Ca₂Sr₂As₂O [I4/mmm, No. 139], electron carriers; r2SCAN+SOC; Seebeck coefficient at 900 K (doping 1e+18 per cm³): -504 μV/K; Seebeck coefficient at 900 K (doping 1e+19 per cm³): -308 μV/K; Seebeck coefficient at 900 K (doping 1e+20 per cm³): -136 μV/K
Rb2KInF6 [Fm-3m], holes; r2SCAN+SOC; Seebeck coefficient at 900 K (doping 1e+18 per cm³): 871 μV/K; Seebeck coefficient at 900 K (doping 1e+19 per cm³): 673 μV/K; Seebeck coefficient at 900 K (doping 1e+20 per cm³): 474 μV/K; Seebeck coefficient at 900 K (doping 1e+21 per cm³): 275 μV/K
BaGa2(P2O7)2 [P-1], holes; HSE06+SOC; Seebeck coefficient at 900 K (doping 1e+18 per cm³): 807 μV/K; Seebeck coefficient at 900 K (doping 1e+19 per cm³): 609 μV/K; Seebeck coefficient at 900 K (doping 1e+20 per cm³): 411 μV/K; Seebeck coefficient at 900 K (doping 1e+21 per cm³): 213 μV/K
HgNH₂Cl [Pmma, No. 51], p-type carriers; r2SCAN+SOC; Seebeck coefficient at 900 K (doping 1e+18 per cm³): 750 μV/K; Seebeck coefficient at 900 K (doping 1e+19 per cm³): 552 μV/K; Seebeck coefficient at 900 K (doping 1e+20 per cm³): 356 μV/K; Seebeck coefficient at 900 K (doping 1e+21 per cm³): 171 μV/K
Pd3Pb2S2 [R-3m], electrons; r2SCAN+SOC (remark: The undoped crystal's own electrons and holes change the coefficient by 10 μV/K or more up to 10²⁰ per cm³ at 300 K, up to 10²¹ at 600 K and up to 10²¹ at 900 K, and the second set's often at heavier doping and lower temperature too. Those values hang on the overlap, and on giving electrons and holes the same relaxation time. r2SCAN can close a real gap); Seebeck coefficient at 900 K (doping 1e+18 per cm³): -38 μV/K; Seebeck coefficient at 900 K (doping 1e+19 per cm³): -38 μV/K; Seebeck coefficient at 900 K (doping 1e+20 per cm³): -41 μV/K; Seebeck coefficient at 900 K (doping 1e+21 per cm³): -57 μV/K
BeZn₃S₄ [R3m, No. 160], p-type carriers; r2SCAN+SOC; Seebeck coefficient at 900 K (doping 1e+18 per cm³): 698 μV/K; Seebeck coefficient at 900 K (doping 1e+19 per cm³): 500 μV/K; Seebeck coefficient at 900 K (doping 1e+20 per cm³): 306 μV/K; Seebeck coefficient at 900 K (doping 1e+21 per cm³): 140 μV/K
Al₂Ag₂Se₃S [C2, No. 5], electron carriers; r2SCAN+SOC; Seebeck coefficient at 900 K (doping 1e+18 per cm³): -426 μV/K; Seebeck coefficient at 900 K (doping 1e+19 per cm³): -235 μV/K; Seebeck coefficient at 900 K (doping 1e+20 per cm³): -86 μV/K
RbCaH3 [Pm-3m], holes; HSE06+SOC; Seebeck coefficient at 900 K (doping 1e+18 per cm³): 904 μV/K; Seebeck coefficient at 900 K (doping 1e+19 per cm³): 706 μV/K; Seebeck coefficient at 900 K (doping 1e+20 per cm³): 507 μV/K; Seebeck coefficient at 900 K (doping 1e+21 per cm³): 310 μV/K